DFT results

C16H8Cl3Cu2N4S4Se4 in P-1 by r2SCAN+rVV10 => second-order elastic constant C45 0.4 GPa, second-order elastic constant C46 -1.8 GPa, second-order elastic constant C56 0.4 GPa